Within r²SCAN, against HSE06's band edges, fluorine at an interstitial site (Fᵢ) in Al₂Si₂O₇ (P3̄1m) is found to have a defect's acceptor level, above the valence-band top of 3.50 eV and a defect's deepest level, from the nearer band edge of 3.50 eV. Arsenic replacing selenium (As_Se) in ZnBeSe₂ (Pna2₁) was studied in r²SCAN+rVV10, against HSE06's band edges, where its defect's acceptor level, above the valence-band top equals 0.86 eV, its defect's deepest level, from the nearer band edge equals 0.86 eV, its peak energy of the acceptor's emission equals 2.46 eV and its defect's classical barrier to capture equals 3.99 eV. Antimony replacing tellurium (Sb_Te) in ordered Mg₀.₂₅Cd₀.₇₅Te (P4̄3m) was studied in r²SCAN+rVV10, against HSE06's band edges, where its defect's acceptor level, above the valence-band top equals 0.66 eV, its defect's deepest level, from the nearer band edge equals 0.66 eV, its peak of the defect's emission equals 0.98 eV and its defect's classical barrier to capture equals 0.66 eV. Within a hydrogen-like model (on r²SCAN+rVV10's band mass), sodium replacing germanium (Na_Ge) in GeAs₂Se₄ (R3̄m) (remark: a hydrogen-like estimate) is found to have a defect's acceptor level, above the valence-band top of 0.00 eV and a defect's deepest level, from the nearer band edge of 0.00 eV.